First-principles data

| crystal | space group | theory | result |
|---|---|---|---|
| TcHg8Mg7Se8S8 | No. 160 | r²SCAN+rVV10 | volume of the unit cell (hexagonal axes, 96 atoms) 2471 Å³ |
| GaAg2Pd2 | No. 69 | r²SCAN-L | unit-cell volume 319.5 Å³; number of formula units Z 4 |